First-principles data

compound & symmetry & system & theory & remark & result \\
\hline
R-3m LiPb(10-11) on Pnma GeS(001) & - & - & r2SCAN+rVV10 with HSE06 band edges & this method failed a lab check: a barrier's change between two metals on one substrate & n-type SBH 0.93 eV; p-type SBH 0.76 eV \\
Tb2BiO2 & I4/mmm & (101) surface, ending in half a plane of Bi over O & r2SCAN & - & specific surface energy 0.88 J/m^2 \\
EuTmCuS$_3$ (europium thulium copper sulfide) & Cmcm & - & r2SCAN & has imaginary modes; may be too low, without LO-TO splitting & high-frequency edge of the phonon DOS 305 cm-1 \\
Ti-V-Mo compound Ti$_3$VMo$_4$ & Immm & - & r2SCAN & - & mean Bader atomic volume of titanium 11.1 Å^3; mean Bader atomic volume of vanadium 12.5 Å^3; mean Bader atomic volume of molybdenum 19.5 Å^3 \\
SnSe$_2$(0001) (P$\bar{3}$m1) on Bi$_2$Te$_3$(0001) (R$\bar{3}$m) & - & - & r2SCAN+rVV10 & - & work of interfacial separation 0.231 J/m^2; smallest cross-interface atomic separation 3.62 Å; interface dipole potential 0.197 eV \\
wurtzite BeSe & P63mc & F on Se's site & r2SCAN with HSE06 band edges & - & zero-phonon line for hole capture in charge state 0 2.74 eV; reorganisation energy λ for hole capture by a centre of charge 0 0.71 eV; mean phonon energy E$_{ph}$ for capture of a hole by the 0 charge state 47 meV; lower bound on the HR factor for hole capture at charge 0 15.3; classical hole capture barrier (q = 0) 1.45 eV; PL peak position for radiative hole capture by the 0 charge state 2.03 eV \\
La$_4$As$_2$S$_9$ & Pbcn & - & r2SCAN+rVV10 & - & V$_{zz}$ at the As nucleus -17.1 ×10²¹ V/m²; η of the EFG at As 0.02; absolute value of the nuclear quadrupole coupling constant of arsenic 129 MHz; frequency of the uppermost As NQR line 64.3 MHz \\
La-Ag-Sn compound LaAgSn$_2$ & Cmcm & - & r2SCAN & - & number of electrons in occupied 5s states per Sn atom 1.4; occupied Sn 5s band center relative to the Fermi level -8.06 eV; number of electrons in occupied 5p states per Sn atom 2.9; occupied Sn 5p band center relative to the Fermi level -3.15 eV \\
HgCd7Te8 & F-43m & (100) surface, ending in half a plane of Cd over 4 Te, from the bulk band edges & r2SCAN+rVV10 & - & surface electron affinity (EA) 4.38 eV \\
CdAg$_2$GeTe$_2$Se$_2$ & C2 & Ag vacancy, optimal growth conditions for forming the defect & r2SCAN+rVV10 with HSE06 band edges & - & energy of formation for net charge 0 with the electron chemical potential at the VBM 0.52 eV; energy of formation for net charge -1 with the electron chemical potential at the VBM 0.58 eV \\
Ca-Au-In compound Ca$_2$Au$_2$In & Immm & - & r2SCAN & - & number of electrons in occupied 5d states per Au atom 9.8; occupied Au 5d band center relative to the Fermi level -4.83 eV; number of electrons in occupied 5s states per In atom 1.6; occupied In 5s band center relative to the Fermi level -5.52 eV; number of electrons in occupied 5p states per In atom 3.1; occupied In 5p band center relative to the Fermi level -2.15 eV \\
CdCu$_2$SiSe$_3$S & Cm & P substitutional on Si & r2SCAN with HSE06 band edges & - & ε(0/1+) − E$_v$ 1.24 eV; E$_c$ − ε(0/1+) 0.43 eV; ε(1-/0) − E$_v$ 1.50 eV; E$_c$ − ε(1-/0) 0.17 eV \\